Computed values

Ni₅Cr (space group P4/mmm) by DFT-PBEsol -> volume of the conventional unit cell 62.75 Å³, number of formula units Z 1
InBAsP (space group Pmn2₁) by PET-MAD-S 1.6 (machine-learned potential) -> volume of the conventional unit cell 150.8 Å³, number of atoms in the cell 8
AuRhBa₂N (space group P4/mmm) by DFT (LDA) -> volume of the conventional unit cell (5 atoms) 116.2 Å³
In₆Ti₅ (space group Immm) by DFT-r2SCAN -> volume of the conventional unit cell (22 atoms) 437.1 Å³
cubic perovskite NbBaO₃ (space group Pm3̄m) by DFT-PBEsol -> volume of the conventional unit cell 68.01 Å³, number of atoms in the cell 5
Mg₂Ba₃ (space group P4/mmm) by DFT-PBEsol -> volume of the conventional unit cell 432.9 Å³, number of formula units Z 2
PtMg₂ (space group C2/c) by DFT (LDA) -> volume of the conventional unit cell (12 atoms) 194.5 Å³
GeTe (space group Cmcm) by vdW-DF-C09 (remark: doubtful: it relaxed to a cell whose proportions differ from the given one's by over 8%) -> volume of the conventional unit cell 240.3 Å³, number of atoms in the cell 8
ZnCa (space group R3̄m) by DFT-PBEsol -> volume of the conventional unit cell (hexagonal axes) 333.9 Å³, number of formula units Z 6
NbNa₂SbO₆ (space group R3) by DFT (LDA) -> volume of the conventional unit cell (hexagonal axes) 379.3 Å³, number of formula units Z 3
SnBaOTe (space group Pnma) by r2SCAN+rVV10 -> volume of the conventional unit cell 445.8 Å³, number of formula units Z 4
Al₁₄V (space group P4₂/mnm) by DFT-r2SCAN -> volume of the conventional unit cell 475.5 Å³, number of atoms in the cell 30, volume per atom 15.85 Å³
Ga₂Fe₃Mn (space group C2/c) by DFT-r2SCAN -> volume of the conventional unit cell 602.9 Å³, number of atoms in the cell 48, volume per atom 12.56 Å³
AlMo₈ (space group C2/m) by DFT-PBEsol (remark: doubtful: it relaxed to a cell whose proportions differ from the given one's by over 8%) -> volume of the conventional unit cell (Z = 2) 273.9 Å³
FeCu₂GeTe₄ (space group I4̄2m) by DFT-r2SCAN -> volume of the conventional unit cell 431.8 Å³, number of formula units Z 2
Sn₄AuPt₃Ba₂ (space group P4̄m2) by r2SCAN+D3(BJ)+SOC -> volume of the conventional unit cell (Z = 1) 241.6 Å³
Bi3S4 (space group C2/m) by r2SCAN+D3(BJ) -> volume of the conventional unit cell 363.9 Å³, number of formula units Z 2, volume per atom 25.99 Å³
NiBa₃Te₄ (space group P2₁/c) by DFT-r2SCAN -> volume of the conventional unit cell (64 atoms) 2456 Å³, volume per atom 38.37 Å³
empressite (AgTe) by DFT-PBEsol -> volume of the conventional unit cell 803.8 Å³, number of atoms in the cell 32
ScNi4Al8 (space group I4/mmm) by DFT-r2SCAN -> volume of the conventional unit cell 358.0 Å³, number of formula units Z 2
Pb₂Ag₂S₃ (space group C2/m) by DFT-PBEsol -> volume of the conventional unit cell (14 atoms) 330.8 Å³
Sn₂Cu₂CeLa (space group P6̄m2) by PET-OMat-S (machine-learned potential) -> volume of the conventional unit cell 290.9 Å³, number of formula units Z 2
AlGaZn₃Se₆ (space group R3m) by rev-vdW-DF2 -> volume of the conventional unit cell (hexagonal axes) 761.8 Å³, number of atoms in the cell 33
Au₂P₃ (space group C2/m) by PET-MAD-S 1.6 (machine-learned potential) -> volume of the conventional unit cell 382.5 Å³, number of atoms in the cell 20